{"compound": "PdNiSe₄", "space_group": "P2/m", "method": "PBE", "conventional cell volume (Z = 1) [Å³]": 118.8}
{"compound": "TaAl", "space_group": "Pm3̄m", "method": "HISS", "volume of the conventional unit cell [Å³]": 32.77, "number of formula units Z": 1}
{"compound": "TiCo₂Ge", "space_group": "Fm3̄m", "method": "PBEsol", "unit cell volume (Z = 4) [Å³]": 191.6}
{"compound": "HfTaGe", "space_group": "Fmmm", "method": "MACE-MPA-0 (machine-learned potential)", "unit cell volume (24 atoms) [Å³]": 428.8}
{"compound": "Pb₂PdF₆", "space_group": "C2/m", "method": "r2SCAN", "unit-cell volume (18 atoms) [Å³]": 298.6}
{"compound": "AgNiF₆", "space_group": "P1̄", "method": "r2SCAN+U+rVV10", "volume of the conventional unit cell (8 atoms) [Å³]": 93.52}
{"compound": "KNaSn2O3", "space_group": "P1", "method": "PBEsol", "unit cell volume [Å³]": 273.3, "number of formula units Z": 2}
{"compound": "L10 PtCo", "space_group": "P4/mmm", "method": "MACE-MPA-0 (machine-learned potential)", "remark": "not the ground state", "conventional cell volume [Å³]": 27.05, "number of formula units Z": 1}
{"compound": "SrPd₆Ga₄", "space_group": "P6̄m2", "method": "r2SCAN", "unit-cell volume (11 atoms) [Å³]": 183.6}
{"compound": "Hf₄PdZn", "space_group": "Cmmm", "method": "PBEsol", "cell volume V (12 atoms) [Å³]": 227.7}
{"compound": "Zr₆O", "space_group": "P3̄1m", "method": "r2SCAN", "unit cell volume [Å³]": 143.2, "number of formula units Z": 1}
{"compound": "FeB-type YPt", "space_group": "Pnma", "method": "BLYP", "volume of the conventional unit cell (8 atoms) [Å³]": 187.1}
{"compound": "CsCl-type cesium auride", "method": "PBE0", "volume of the conventional unit cell (2 atoms) [Å³]": 83.60}
{"compound": "Gd₅Ni₂", "space_group": "C2/c", "method": "r2SCAN", "cell volume [Å³]": 734.7, "number of atoms in the cell": 28}
{"compound": "V3Tc3MnRu", "space_group": "P4mm", "method": "r2SCAN+rVV10", "unit cell volume [Å³]": 108.0, "number of atoms in the cell": 8}
{"compound": "NaCl-type cadmium telluride", "method": "PBE", "cell volume [Å³]": 228.7, "number of atoms in the cell": 8, "volume per atom [Å³]": 28.59}
{"compound": "Ti₃Nb", "space_group": "Amm2", "method": "SevenNet-l3i5 (machine-learned potential)", "remark": "doubtful: it relaxed to a cell whose proportions differ from the given one's by over 8%", "conventional cell volume [Å³]": 139.1, "number of atoms in the cell": 8}
{"compound": "Rh2Te3", "space_group": "R-3c", "method": "r2SCAN", "unit cell volume (hexagonal axes) [Å³]": 695.4, "number of atoms in the cell": 30}
{"compound": "Li₂TaNbO₆", "space_group": "R3", "method": "PBE", "volume of the conventional unit cell (hexagonal axes) [Å³]": 325.7, "number of formula units Z": 3}
{"compound": "cubic antiperovskite Sr3SiO", "space_group": "Pm-3m", "method": "r2SCAN", "cell volume V [Å³]": 127.7, "number of atoms in the cell": 5}
{"compound": "LaAg₃Sb₂", "space_group": "P3̄m1", "method": "r2SCAN+D3(BJ)", "conventional cell volume (6 atoms) [Å³]": 140.1, "volume per atom [Å³]": 23.36}
{"compound": "Ti₂ZnSn", "space_group": "I4/mmm", "method": "r2SCAN", "volume of the unit cell [Å³]": 136.1, "number of atoms in the cell": 8, "volume per atom [Å³]": 17.02}
{"compound": "CaHg2F6", "space_group": "I4/mmm", "method": "r2SCAN+rVV10", "cell volume (18 atoms) [Å³]": 248.4}
{"compound": "MgBe2S3", "space_group": "R3m", "method": "r2SCAN+rVV10", "unit cell volume (hexagonal axes, 18 atoms) [Å³]": 287.6, "volume per atom [Å³]": 15.98}
{"compound": "SbNTe", "space_group": "P2₁/c", "method": "sX-LDA", "remark": "doubtful: the cell isn't fully relaxed", "cell volume (Z = 4) [Å³]": 394.0, "volume per atom [Å³]": 32.83}
{"compound": "LaAuO₂", "space_group": "R3̄m", "method": "PET-OMAD-S (machine-learned potential)", "conventional cell volume (hexagonal axes, 12 atoms) [Å³]": 227.0}
{"compound": "CdPb₃SSeTe₂", "space_group": "Cm", "method": "r2SCAN", "conventional cell volume [Å³]": 509.1, "number of formula units Z": 2, "volume per atom [Å³]": 31.82}
{"compound": "Ta₂Al₃", "space_group": "P4/m", "method": "r2SCAN", "unit-cell volume [Å³]": 162.0, "number of formula units Z": 2}
{"compound": "HfZrCS", "space_group": "R3m", "method": "PBEsol", "unit cell volume (hexagonal axes, 12 atoms) [Å³]": 176.9}
{"compound": "TiSi2O6", "space_group": "C222", "method": "PET-OMAD-S (machine-learned potential)", "unit cell volume [Å³]": 282.9, "number of formula units Z": 2, "volume per atom [Å³]": 15.71}
{"compound": "C3H6N8", "space_group": "P-1", "method": "rVV10", "volume of the conventional unit cell [Å³]": 287.6, "number of formula units Z": 2}
{"compound": "LiCN", "space_group": "R3m", "method": "PET-OMat-S (machine-learned potential)", "unit cell volume (hexagonal axes, Z = 3) [Å³]": 130.6}